First-principles data

Compound  Space group  Method  Result
Bi$_{2}$Mg$_{2}$Ba  I4/mmm  r²SCAN  unit cell volume 326.2 Å³; number of formula units Z 2; volume per atom 32.62 Å³
In4Se5S  Pm  HSE06  conventional cell volume 277.6 Å³; number of atoms in the cell 10
MoZr$_{2}$B$_{6}$  P6/mmm  r²SCAN  cell volume V 87.73 Å³; number of atoms in the cell 9; volume per atom 9.748 Å³
gamma-CuBr  F$\bar{4}$3m  GFN1-xTB (tight binding)  cell volume V 196.0 Å³; number of atoms in the cell 8
SnLi$_{2}$K$_{2}$Se$_{4}$  C2/m  rev-vdW-DF2  volume of the conventional unit cell (Z = 2) 456.2 Å³
MgHgSe2  P3m1  PBEsol  conventional cell volume (8 atoms) 220.8 Å³
AlNiCuMg  F$\bar{4}$3m  r²SCAN  unit cell volume (Z = 4) 210.4 Å³
NbWAl  P-6m2  r²SCAN  volume of the unit cell (3 atoms) 50.16 Å³
BiYSrBaO$_{6}$  F$\bar{4}$3m  r²SCAN  volume of the conventional unit cell (Z = 4) 624.8 Å³
SnS2  P63/mmc  rev-vdW-DF2  volume of the unit cell (Z = 2) 134.9 Å³
AlMoWTi  F$\bar{4}$3m  PET-OMAD-S (machine-learned potential)  unit cell volume 244.4 Å³; number of formula units Z 4
In$_{6}$P$_{3}$As$_{2}$Sb  P3m1  LDA  unit cell volume 321.4 Å³; number of atoms in the cell 12; volume per atom 26.79 Å³
La$_{3}$SrSe$_{4}$  Cmmm  r2SCAN+rVV10  unit cell volume (Z = 2) 456.0 Å³; volume per atom 28.50 Å³
RuPt2  Immm  PBE  cell volume V (6 atoms) 89.71 Å³
Fr2KInBi2  Ibam  r2SCAN+rVV10  cell volume 1082 Å³; number of atoms in the cell 24; volume per atom 45.09 Å³
Ca2Hf5O12  P1  PBE  cell volume (19 atoms) 241.5 Å³
ordered Hf$_{0.25}$Zr$_{0.75}$Si$_{2}$  Amm2  PBE  volume of the unit cell 400.6 Å³; number of atoms in the cell 24
V$_{4}$ON$_{3}$  Pm$\bar{3}$m  LDA  cell volume V 66.81 Å³; number of formula units Z 1; volume per atom 8.351 Å³
Ti$_{2}$MgS$_{4}$  C2/m  r²SCAN  conventional cell volume 257.0 Å³; number of atoms in the cell 14
W3SnS4Se4  Pmm2  PBE+D3(BJ)  unit cell volume 240.8 Å³; number of atoms in the cell 12
Fr2NaNdBr6  Fm-3m  r2SCAN+rVV10  unit cell volume (40 atoms) 1488 Å³; volume per atom 37.21 Å³
Ba$_{3}$Ge$_{2}$O$_{4}$Te$_{3}$  R3m  r²SCAN  cell volume V (hexagonal axes, Z = 3) 1056 Å³; volume per atom 29.32 Å³
Mn2As7P  P1  SevenNet-l3i5 (machine-learned potential)  cell volume V 186.9 Å³; number of atoms in the cell 10; volume per atom 18.69 Å³
GaI2  C2/m  LDA  unit cell volume (Z = 4) 443.6 Å³
InClF2  P42/mnm  r2SCAN+rVV10  volume of the conventional unit cell (Z = 4) 276.2 Å³; volume per atom 17.26 Å³
B3 AlP  -  PET-OMat-S (machine-learned potential)  cell volume 167.1 Å³; number of formula units Z 4
NiCuTeSe$_{3}$O$_{10}$  P1  r2SCAN+U+rVV10  volume of the unit cell 214.2 Å³; number of atoms in the cell 16; volume per atom 13.39 Å³
ZnCaSi  P6$_{3}$/mmc  vdW-DF3-opt1  unit cell volume 121.8 Å³; number of atoms in the cell 6
chalcopyrite AlCuSe$_{2}$  I$\bar{4}$2d  RPBE  unit-cell volume (16 atoms) 366.3 Å³
Rb3AsSe4  I-43m  r²SCAN  conventional cell volume 568.0 Å³; number of atoms in the cell 16; volume per atom 35.50 Å³
TaTiC$_{2}$  P4mm  PET-OMAD-S (machine-learned potential)  unit cell volume 125.4 Å³; number of formula units Z 3
GaCuC$_{4}$P$_{4}$  P$\bar{4}$3m  LDA  unit cell volume (10 atoms) 280.4 Å³